Simulation summary

With DFT-r2SCAN, we obtain for RhZn5 [Cmmm] an electric field gradient (EFG) Vzz at rhodium nuclei of 1.46 ×10²¹ V/m² and an asymmetry parameter of the electric field gradient at Rh of 0.46. Calculations on CoInRu2Sc4 [R-3m] with DFT-r2SCAN yield an electric field gradient (EFG) Vzz at cobalt nuclei of 1.64 ×10²¹ V/m², an asymmetry parameter of the electric field gradient at Co of 0.01, an absolute value of the nuclear quadrupole coupling constant of cobalt of 16.6 MHz, a highest-frequency Co NQR line of 3.57 MHz, an electric field gradient (EFG) Vzz at ruthenium nuclei of -0.96 ×10²¹ V/m² and an asymmetry parameter of the electric field gradient at Ru of 0.57. With DFT-r2SCAN, we obtain for AgIn(SO4)2 [R-3] an electric field gradient (EFG) Vzz at silver nuclei of 2.33 ×10²¹ V/m², an asymmetry parameter of the electric field gradient at Ag of 0.00, an electric field gradient (EFG) Vzz at indium nuclei of -2.29 ×10²¹ V/m², an asymmetry parameter of the electric field gradient at In of 0.00, an absolute value of the nuclear quadrupole coupling constant of indium of 42.8 MHz and a highest-frequency In NQR line of 7.13 MHz. With DFT-r2SCAN, we obtain for Pd2PtSb4 [C2/m] an electric field gradient (EFG) Vzz at palladium nuclei of -1.61 ×10²¹ V/m², an asymmetry parameter of the electric field gradient at Pd of 0.79, an absolute value of the nuclear quadrupole coupling constant of palladium of 25.7 MHz and a highest-frequency Pd NQR line of 7.03 MHz.